Computed values

| Compound | Space group | Case | measured | Method | Remark | Result |
|---|---|---|---|---|---|---|
| TlAgTcCl6 | P-31c | - | - | r2SCAN+rVV10 | - | Vzz at the Tl nucleus -1.15 ×10²¹ V/m²; ηQ(Tl) 0.09; Vzz at the Ag nucleus 2.25 ×10²¹ V/m²; ηQ(Ag) 0.00; Vzz at the Tc nucleus 0.148 ×10²¹ V/m²; ηQ(Tc) 0.92 |
| YInAl4N6 | Cm | substitutional Ge impurity at the Al site (site 1 of 2), 1 in 12 | - | LDA | doubtful: it includes the strain energy of another functional's geometry | substitution energy E_sub 3.70 eV |
| Mg2ScNbO6(11-20) surface | R3 | O termination above O and O, from the bulk band edges | - | HSE06 | - | CBM depth below vacuum 2.70 eV |
| TaVSe3 | C2/m | - | - | r2SCAN+rVV10 shifted to the HSE06 gap | - | theoretical blueshift of the absorption onset from the bandgap 0.07 eV; absorption threshold for vertical transitions at α = 10 μm⁻¹ 1.22 eV; α at 589 nm (direct transitions only) 37 per μm; photovoltaic efficiency limit of a 0.5 μm film from direct optical transitions 18.6 % |
| NaPdAl4As2 | R-3m | - | - | PBEsol | - | ρ_calc 4.06 g/cm3; E_compound − E_competing phases -7 meV/atom; DOS(EF) 0.11 per eV per atom |
| Y5SnSe4 | I4/m | - | - | r2SCAN+rVV10 | - | perceptual lightness L* 60; color coordinate a* -3; CIELAB b* -5; C* value in CIELAB color space 6 |
| Ni4RuGa5 | P4/mmm | Ru-99 Mossbauer data | - | r2SCAN | - | isomer shift (IS) at the Ru site relative to Ru metal -0.58 mm/s; eQV_zz(Ru) 0.32 mm/s; Vzz at the Ru nucleus 4.19 ×10²¹ V/m²; ηQ(Ru) 0.00 |
| Gd2SiBr2 | P-3m1 | - | - | r2SCAN+rVV10 | - | largest spin magnetic moment in an atom-centered sphere 7.04 Bohr magnetons |
| C13H15NO3 | P-1 | - | - | r2SCAN+rVV10 | - | bulk modulus K 13 GPa |
| Ag2SeO3 (silver(I) selenite) | P2_1/c | negative charge carriers (e⁻) | - | HSE06 with spin–orbit coupling | - | S (600 K, doping 1e+18 cm⁻³) -575 μV K⁻¹; S (600 K, doping 1e+19 cm⁻³) -378 μV K⁻¹; S (600 K, doping 1e+20 cm⁻³) -191 μV K⁻¹; S (600 K, doping 1e+21 cm⁻³) -50 μV K⁻¹ |
| TbNi2B2 | C2/c | - | - | r2SCAN | - | density of states at the Fermi energy 0.44 per eV per atom |
| BeO | P42/mnm | holes | - | PBEsol on HSE06 bands with spin–orbit coupling | The power factor isn't converged with the carriers' mesh of wavevectors | ħω_max 144 meV |
| SrBiAuSe3 | P21/m | - | - | r2SCAN+rVV10 | - | occupied Se 4p band centre relative to EF -2.84 eV |
| C17H14Cl2O3 | P-1 | - | - | r2SCAN+rVV10 | - | average electron effective mass 11.00 mₑ |
| Na2ThF6 | P321 | holes | - | r2SCAN with spin–orbit coupling | The holes are so heavy that they may hop rather than move in bands, which the calculation assumes | S (300 K, doping 1e+18 cm⁻³) 773 μV K⁻¹; S (300 K, doping 1e+19 cm⁻³) 575 μV K⁻¹; S (300 K, doping 1e+20 cm⁻³) 377 μV K⁻¹; S (300 K, doping 1e+21 cm⁻³) 179 μV K⁻¹ |
| Sr3(BO3)2 (strontium orthoborate) | R-3c | (10-11) surface plane, O termination above SrBO | - | r2SCAN | - | E_surf 1.16 J/m2 |
| Be(NO3)2·4H2O | I-42d | - | - | r2SCAN+rVV10 shifted to the HSE06 gap | - | long-wavelength index of refraction 1.51; clamped-ion dielectric permittivity ε(∞) 2.27; n at 589 nm 1.52; long-wavelength birefringence 0.199; birefringence at 589 nm 0.212; Abbe coefficient 49 |
| Pb3SnSe4(110) surface | P4/mmm | 9.1 Å film | - | HSE06 | - | mean nearest-neighbour (NN) spacing 2.970 angstrom; film thickness (nucleus to nucleus) 6.047 angstrom; shortest interatomic distance d_min 2.882 angstrom |
| Mg2GeO4 (magnesium orthogermanate) | Fd-3m | - | bulk modulus = 179 GPa (spinel, single crystal, 298 K, adiabatic) | r2SCAN, Reuss's bound at 300 K | - | r2SCAN Reuss-averaged bulk modulus at 300 K 169.7 GPa |
| BaPr2NiO5 | Immm | - | - | r2SCAN+U | - | formation energy from the elements -2.96 eV/atom |
| C5H6AgN3O3 | P1 | - | - | r2SCAN+rVV10 | - | hole DOS effective mass 7.7 mₑ; hole effective density of states (Nv) at 300 K 5.3e+20 per cm³; energy separation ΔE to the next valence band 0.02 eV |
| β-W (100)/AlN (10-10) | - | - | - | r2SCAN+rVV10 | - | closest atomic contact across the interface 2.08 angstrom; interface dipole potential 1.36 eV |
| Sr4CoTaO8 | Cmmm | - | - | r2SCAN with spin–orbit coupling | - | r²SCAN bandgap including SOC 1.69 eV |
| Ge7S3Se4 | R3m | - | - | HSE06 | - | theoretical Eg^dir 0.807 eV; hole effective mass (harmonic mean over directions) 0.436 mₑ |
| RaCaFe4O8 | P-31m | - | - | HSE06 | - | max abs(m) in Fe atomic spheres 3.71 Bohr magnetons |
| ordered Cr3Sn0.5Ge0.5 | P-6m2 | 1 + 1 superlattice | - | optB86b-vdW | - | mean atomic volume 13.1 Å3/atom |
| Sr6Bi3Sb | P21/c | - | - | r2SCAN+rVV10 | - | electron effective mass at 13° from the normal to the ab plane 0.13 mₑ; conduction-band effective mass along b 0.15 mₑ; electron effective mass in a direction tilted 13 degrees from the a axis 0.16 mₑ |
| SrZn2Sb2 | P-3m1 | C on Sb's site, in the growth that favours it most | - | r2SCAN+rVV10 with HSE06 band edges | - | formation energy (EF = Eg/2) 2.84 eV |
| Zr2TiAl | P4/mmm | - | - | r2SCAN | - | nearest-neighbour Zr–Al distance 3.01 angstrom; nearest-neighbour Zr–Ti distance 3.01 angstrom |
| C13H12N4O | P-1 | - | - | r2SCAN+rVV10 shifted to the HSE06 gap | - | n(589 nm) at 17° from the a axis 1.63; real part of the refractive index at 589 nm with the electric field 27° off the b axis 1.94; n (λ = 589 nm, E at 44° to c) 2.16 |
| Na2TiCl4(010) surface | Pbam | Na termination above Cl, from the bulk band edges | - | HSE06 | - | surface ionization potential (IP) 4.90 eV |
| anatase titanium(IV) oxide | - | substitutional Y impurity at the Ti site paired with a substitutional Y impurity at the Ti site | - | HSE06 | shallow levels aren't counted | q_min (most negative stable charge) -2 e |